Y6AlGaN2 [Fm-3m] | PET-OMat-S (machine-learned potential) | polycrystalline transverse sound velocity: 3.647 km/s | Debye characteristic temperature from elastic data: 430.0 K
RhCuAl2 [P4/mmm] | DFT-LDA | polycrystalline transverse sound velocity: 3.217 km/s | Debye characteristic temperature from elastic data: 458.6 K
Ba2ZnAsP [Ima2] | GGA-PBEsol | polycrystalline transverse sound velocity: 2.028 km/s | Debye characteristic temperature from elastic data: 220.3 K
SnPbGe3Si3 [Pm] | PET-OMAD-S (machine-learned potential) | polycrystalline transverse sound velocity: 2.373 km/s | Debye characteristic temperature from elastic data: 270.4 K
Ti3MnO8 [Cm] | GGA-PBEsol | polycrystalline transverse sound velocity: 4.199 km/s | Debye characteristic temperature from elastic data: 622.2 K
Ca3YPt4Cd2 [C2] | PET-OMAD-S (machine-learned potential) | polycrystalline transverse sound velocity: 1.833 km/s | Debye characteristic temperature from elastic data: 220.2 K
K2BaSrI6 [C2/m] | PET-OMat-S (machine-learned potential) | polycrystalline transverse sound velocity: 1.087 km/s | Debye characteristic temperature from elastic data: 99.70 K
Al2Si2SO5 [Cm] | SevenNet-0 (machine-learned potential) | polycrystalline transverse sound velocity: 3.960 km/s | Debye characteristic temperature from elastic data: 571.5 K
HgZn2SeTe2 [Imm2] | HISS | polycrystalline transverse sound velocity: 1.908 km/s | Debye characteristic temperature from elastic data: 208.0 K
Mg7CuO8 [P4/mmm] | r²SCAN | polycrystalline transverse sound velocity: 5.482 km/s | Debye characteristic temperature from elastic data: 858.4 K
Pd3PtSn4 [Pm] | MACE-MPA-0 (machine-learned potential) | polycrystalline transverse sound velocity: 1.712 km/s | Debye characteristic temperature from elastic data: 210.7 K
Al2Se3S2 [Cm] | GGA-PBEsol | polycrystalline transverse sound velocity: 2.562 km/s | Debye characteristic temperature from elastic data: 297.7 K
Au2Al2SeS3 [C2], on the lattice of Ag2Al2SeS3 | r²SCAN | polycrystalline transverse sound velocity: 1.749 km/s | Debye characteristic temperature from elastic data: 207.1 K